Within r2SCAN, Sr₃MoO₆ (space group R3̄) is found to have an electron polaron level below the CBM of 1.41 eV, an energy gain on self-trapping of an excess electron of 0.57 eV and a Mo-centered electron polaron level depth of 1.41 eV.
X2-Sc₂SiO₅ was studied in r2SCAN, where its electron polaron level below the CBM equals 1.72 eV, its energy gain on self-trapping of an excess electron equals 0.63 eV and its Sc-centered electron polaron level depth equals 1.72 eV.